Calculated properties

Task: estimate the DFT-r2SCAN result for RuGaO4 (P21212).
Answer: net moment 0.00 μB per atom

Task: estimate the DFT-r2SCAN result for AgCuSr2As2 (P-6m2).
Answer: bulk over shear modulus 1.52, longitudinal sound speed 4.37 km/s, transverse sound speed 2.59 km/s, mean sound speed 2.87 km/s, Debye temperature 297 K and minimum lattice thermal conductivity 0.64 W/(m K)

Task: estimate the DFT-r2SCAN result for Cr2ScK3Se6 (C2/m).
Answer: hole mass (along a) 0.90 m_e, hole mass (along b) 0.92 m_e and hole mass (normal to the ab plane) 5.2 m_e

Task: estimate the DFT-r2SCAN result for RhKHF6 (P1).
Answer: distance to the next valence band of its spin 0.18 eV and distance to the valence top of the other spin 0.29 eV